Within GGA-PBEsol, LiPtSb [F-43m] (wavelength: 633, thickness: 10) is found to have a mean absorption of a small sphere in water from 700 to 1350 nm of 2.4 μm² per μm³ and a mean ε2 of the transitions between bands from 800 to 2500 nm of 18.2.
Within r²SCAN, SrNiZnSi [Cmcm] is found to have a mean absorption of a small sphere in water from 700 to 1350 nm of 6.8 μm² per μm³ and a mean absorption of a small sphere in water from 400 to 700 nm of 32.2 μm² per μm³.
Within GGA-PBEsol, VMoRuGa [F-43m] (wavelength: 633, thickness: 10) is found to have a mean absorption of a small sphere in water from 700 to 1350 nm of 3.4 μm² per μm³ and a mean ε2 of the transitions between bands from 800 to 2500 nm of 37.5.